Calculated properties

Q: What does r²SCAN give for AlZnTa2 [Amm2] (+1% biaxial strain in the (001) plane)?
A: The longest Ta–X distance (X = first-shell neighbor) is 3.040 Å and the strain perpendicular to the (001) plane is -0.805 %.

Q: What does r2SCAN+U give for UAg3I2Br6 [C2/m]?
A: The EFG tensor eigenvalue V_zz for I is -35.5 ×10²¹ V/m², the asymmetry parameter η of the I EFG tensor is 0.65, the I NQCC (absolute value) is 590 MHz and the highest ν_NQR(I) is 166 MHz.

Task: estimate the r²SCAN result for Ni9BaP5 [P63/mmc].
Answer: volume-specific absorption cross-section σ_abs/V of a small sphere in H₂O (400–700 nm) 18 μm²/μm³ and volume-specific absorption cross-section σ_abs/V of a small sphere in H₂O (700–1350 nm) 5.7 μm²/μm³

Task: estimate the r2SCAN+rVV10 result for a-GeAsTe (atomic ratio Ge:As:Te = 36:18:46) (remark: a learned potential made the glass).
Answer: high-frequency dielectric constant 17.4 and static dielectric constant ε_0 28.0

Q: What does r²SCAN give for In4Mg2ScSr [R-3m]?
A: The ΔE_f is -0.4 eV atom⁻¹.

Task: estimate the r²SCAN result for anti-Ruddlesden–Popper Ca4As2O [I4/mmm].
Answer: average LO phonon energy 32 meV

Q: What does r2SCAN + SOC give for electrons in Na3Al(HPO4)(PO4)(OH) [C2/m]?
A: The maximum PF/τ at 300 K is 3.0 ×10¹⁰ W/(m K² s), the maximum PF/τ at 600 K is 8.4 ×10¹⁰ W/(m K² s) and the maximum PF/τ at 900 K is 15 ×10¹⁰ W/(m K² s).

Experiment gives BeSe (F-43m) a smallest direct gap of 5.5 eV (zincblende, direct gap at zone centre).
Q: What does HSE06 with spin-orbit coupling give for zinc-blende beryllium selenide (on the r2SCAN structure)?
A: The theoretical smallest valence-to-conduction band separation at the same k-point is 5.23 eV.

Q: What does r2SCAN+U give for Cd2Fe(PO4)2 [P-1]?
A: The theoretical band gap is 2.5 eV.

Q: What does r²SCAN give for InAgTeS [I212121] (+1% uniaxial strain along [100])?
A: The theoretical band gap is 0.7 eV.

Q: What does vdW-DF3-opt2 give for HfTiSb [I4/mmm] (on the lattice of TiTaSb)?
A: The theoretical band gap is 0.0 eV.

Task: estimate the r²SCAN result for AgMg2Gd [Fm-3m].
Answer: avg. Bader vol. (Gd) 24.8 Å³, avg. Bader vol. (Mg) 10.7 Å³ and avg. Bader vol. (Ag) 41.9 Å³

Task: estimate the r2SCAN with HSE06's opening result for amorphous SiO2/largely crystalline HfO2 with an oxide layer of 50% Be and 50% Nb (remark: a learned potential made the glass).
Answer: theoretical band gap of the slab 4.375 eV

Task: estimate the r²SCAN result for Zr2PTe [R3m].
Answer: avg. Bader vol. (Zr) 15.2 Å³, avg. Bader vol. (P) 23.6 Å³ and avg. Bader vol. (Te) 32.2 Å³

Task: estimate the r²SCAN result for sodium orthogermanate (Na4GeO4) [P-1].
Answer: ΔE_f -1.9 eV atom⁻¹

Q: What does r2SCAN with HSE06 band edges give for a Si_{Sn} center in SnSrSi3O9 [P-6c2] (in the growth that favours it most)?
A: The defect formation energy at the valence band maximum (q = 0) is 1.02 eV.

Q: What does r²SCAN give for Sn4Pt3MgBa2 [P-4m2]?
A: The real part of the dielectric constant at a wavelength of 633 nm is -5.0 and the imaginary part of the relative permittivity at 633 nm is 12.

Task: estimate the r²SCAN result for W2Mo3 [I4/mmm].
Answer: perceptual lightness L* 80, a* coordinate in CIELAB color space 2, CIELAB b* (+ yellow, − blue) -1 and C* 2

Q: What does r²SCAN give for BaLaCuO5B [P4bm]?
A: The shortest B–O bond length is 1.38 Å, the shortest Cu–O bond length is 1.96 Å, the shortest La–O bond length is 2.52 Å and the shortest Ba–O bond length is 2.81 Å.

Task: estimate the r²SCAN result for LaSrLiTeO6 [F-43m].
Answer: avg. Bader vol. (Li) 2.7 Å³, avg. Bader vol. (Sr) 15.7 Å³, avg. Bader vol. (La) 18.3 Å³, avg. Bader vol. (Te) 7.8 Å³ and avg. Bader vol. (O) 12.8 Å³

Q: What does r²SCAN give for scheelite-type OsKO4?
A: The conduction-band effective mass parallel to the ab plane is 3.9 m0.

Q: What does r²SCAN give for Bi3GaIn12 [P4/mmm]?
A: The ω_p is 6.40 eV, the v_F,rms is 9.65 ×10⁵ m/s, the interconnect figure of merit ρλ is 12.5 ×10⁻¹⁶ Ω m², the plasma frequency along the direction where it is lowest is 6.26 eV, the plasma frequency along the direction where it is highest is 6.67 eV and the best-axis ρλ is 12.5 ×10⁻¹⁶ Ω m².

Task: estimate the r²SCAN result for La2ZrPt4Ga3 [P-4m2].
Answer: interband contribution to ε_2 at 0.5 eV 54, interband contribution to ε_2 at 0.75 eV 50, interband contribution to ε_2 at 1 eV 32, interband contribution to ε_2 at 1.25 eV 27, interband contribution to ε_2 at 1.5 eV 22 and interband contribution to ε_2 at 2 eV 14

Task: estimate the r²SCAN result for Al2CS [P-4m2] (at 3 GPa).
Answer: theoretical band gap 0.8 eV